Within Boltzmann equation in PET-MAD, on a structure that the potential relaxed and DFT didn't, TlCuIn6Se10 (P1) (temperature: 300) is found to have a mean lattice thermal conductivity at 300 K by the Boltzmann equation in a learned potential of 0.73 W/(m K), a lattice thermal conductivity in its best direction at 300 K by the Boltzmann equation in a learned potential of 0.87 W/(m K), a lattice thermal conductivity in its worst direction at 300 K by the Boltzmann equation in a learned potential of 0.61 W/(m K), a ratio of the best direction's lattice thermal conductivity to the worst's at 300 K by the Boltzmann equation in a learned potential of 1.43, a mean lattice thermal conductivity with one isotope of each element at 300 K by the Boltzmann equation in a learned potential of 0.74 W/(m K) and a mean width of the phonons, as a share of their frequency, at 300 K by the Boltzmann equation in a learned potential of 2.79 %. Within DFT-PBEsol, SbCrF6 (R-3) is found to have a formation energy of -2.42 eV per atom. Within r2SCAN+rVV10 shifted to the HSE06 gap, LiCl·2H2O (P21/c) is found to have a refractive index at long wavelengths of 1.57, an electronic permittivity of 2.47, a refractive index at 589 nm of 1.59, a birefringence at long wavelengths of 0.004, a birefringence at 589 nm of 0.004 and a Abbe number of 59. PrSmO2Cl2 (P4mm) was studied in DFT-r2SCAN (remark: 4f levels left out), where its energy above hull equals 4 meV/atom and its density equals 5.90 g/cm³. Sr3Ni2Cu2P4 (P-3m1) was studied in DFT-r2SCAN, where its electrons per atom (filled shells, Ni 3d) equals 8.8, its band centre from the Fermi level (filled shells, Ni 3d) equals -2.22 eV, its electrons per atom (filled shells, Cu 3d) equals 9.8, its band centre from the Fermi level (filled shells, Cu 3d) equals -3.39 eV, its electrons per atom (filled shells, P 3p) equals 4.4 and its band centre from the Fermi level (filled shells, P 3p) equals -3.36 eV. Within DFT-r2SCAN, Y2ScAl (P4mm) is found to have a resistivity times mean free path along worst axis of 36.7 ×10⁻¹⁶ Ω m². Within r2SCAN+rVV10, a NbAs (001)/rhombohedral GeTe (11-20) junction is found to have a shortest distance across of 2.54 Å. Cs2Np2SeS3 (P3m1) was studied in r2SCAN+rVV10, where its net magnetic moment equals 1.00 μB per atom.